SnCrTe3, isolated sheet; DFT (PBEsol); largest local magnetic moment (spin contribution) 2.804 Bohr magnetons
Cs2CuF6 (Fm-3m), -1.5% biaxial strain in the (001) plane; rSCAN; largest local magnetic moment (spin contribution) 0.553 Bohr magnetons
PbFe2SnO6 (R3, no. 146); WC; largest local magnetic moment (spin contribution) 3.474 Bohr magnetons
VWN2Se2 (P4/mmm, no. 123), (001) in-plane biaxial strain of +3%, no out-of-plane cell relaxation; PBE+D3(BJ); largest local magnetic moment (spin contribution) 1.157 Bohr magnetons; strain energy Es 44.40 meV per atom; ⟨σ∥⟩ (tension positive) 15.80 GPa
Cd2FeGeO5 (P4/nmm, no. 129); DFT (r2SCAN); largest local magnetic moment (spin contribution) 3.700 Bohr magnetons
La3Ni3P7 (Amm2, no. 38); DFT (PBE); largest local magnetic moment (spin contribution) 0.000 Bohr magnetons
ZrVS4 (P-3m1, no. 164), ε_biax = +1% in the (0001) plane; DFT-LDA; largest local magnetic moment (spin contribution) 1.030 Bohr magnetons
Sb4FeAl7O18 (P2, no. 3); PBE+U; largest local magnetic moment (spin contribution) 4.300 Bohr magnetons
SrTlVO4 (P212121); DFT (r2SCAN); largest local magnetic moment (spin contribution) 0.000 Bohr magnetons
Sr4CuCrO6 (Cmcm, no. 63); DFT (r2SCAN); largest local magnetic moment (spin contribution) 3.000 Bohr magnetons